formula, symmetry, case, functional, remark, result
Ba2S4Ti, "Pnma, no. 62", -, r2SCAN+rVV10, -, Ba root mean square displacement (1D RMSD) at 298 K 0.129 Å; Ti root mean square displacement (1D RMSD) at 298 K 0.095 Å; S root mean square displacement (1D RMSD) at 298 K 0.139 Å
BaSnS2, Pnma, -, r2SCAN+rVV10, -, "hole eff. mass (c direction) 0.51 m_0; mh* along b 0.91 m_0; m*h,a 2.4 m_0"
Co2Ni5, C2/m, "double counting: fixed, bands: pbesol, kelvin: 600", "PBEsol+DMFT at 600 K with a fixed double counting, paramagnetic", -, "paramagnetic DMFT band gap 0.0 eV; DFT+DMFT mass enhancement factor 2.40; electronic specific heat coefficient γ per formula unit from dynamical mean-field theory 156.6 mJ/(mol K²); maximum persistent local moment μ_loc (one Cartesian component, paramagnetic DMFT) 1.18 μB; largest DMFT instantaneous on-site magnetic moment (z component) 1.73 μB"
BiO4Sc, "Cmmm, no. 65", "biaxially strained by +1% in the (010) plane, cell otherwise fixed", MN12-SX, -, computed energy gap 1.97 eV
ZnIn2Se2S2, P1, -, r2SCAN+rVV10, -, electron band mass 0.19 m_0
GeMn2O6Zn, "R3, no. 146", -, r2SCAN+U, -, incompressibility 179 GPa
GeHoI2Y, "P3m1, no. 156", -, r2SCAN+rVV10, -, nearest-neighbour Ho–Ge distance 2.86 Å; nearest-neighbour Y–Ge distance 2.88 Å; nearest-neighbour Ho–I distance 3.13 Å; nearest-neighbour Y–I distance 3.15 Å
O12P2STaY, "Cc, no. 9", -, HSE06, -, ε∞ 2.64; refractive index 1.62; birefringence 0.022; R (below Eg) 0.057; electronic polarizability 22.1 Å³ per formula unit
cubic Br3CsGe, "Pm-3m, no. 221", "bromine vacancy, equilibrated with the crystal's decomposition phases", r2SCAN+rVV10 with HSE06 band edges, "By its imaginary polar vibration the perfect crystal would distort at 0 K, and these numbers are for the undistorted form", "E_f(q = +1, EF = E_VBM) 0.68 eV; E_f(q = 0, EF = E_VBM) 1.50 eV; E_f(q = -1, EF = E_VBM) 1.78 eV"
LaO6RhSr3, "R-3c, no. 167", -, r2SCAN shifted to the HSE06 gap, -, refractive index in the long-wavelength limit 2.06; ε∞ 4.24; refractive index at a wavelength of 589 nm 2.11; birefringence Δn at long wavelengths 0.095; 589 nm birefringence 0.103; Abbe's number 28
In2Se, P-3m1, -, MACE-MPA-0 (machine-learned potential), -, incompressibility 21 GPa
CdP2Si, "I-42d, no. 122", carriers: holes, "a model fitted to full electron-phonon transport (PBEsol, on bands fitted to HSE06's, with spin-orbit coupling)", -, "peak directionally averaged thermoelectric power factor for holes, predicted by a model fit to full matrix elements 11 μW/(cm K²)"
MoNb, "Imma, no. 74", -, optPBE-vdW, doubtful: it includes the strain energy of another functional's geometry, formation energy per atom -0.12 eV per atom
RbPt(SO4)2, P-1, at 600 K, r²SCAN, -, phonon thermal conductivity along the a axis 1.5 W/mK; κ_lat (b axis) 0.56 W/mK; c-axis phonon thermal conductivity kph 0.78 W/mK
Ga2MnO4, "P-3m1, no. 164", -, rVV10, not the ground state, magnetic moment per atom 0.68 μ_B/atom
alpha′-Ga2S3, "Cc, no. 9", "fluorine on the sulfur site, crystallographic site 4a located at 0.2, 0.09, 0.63", HSE06, -, (+/-) level relative to the valence band maximum 1.96 eV; (+/-) level's depth below the conduction band minimum 0.98 eV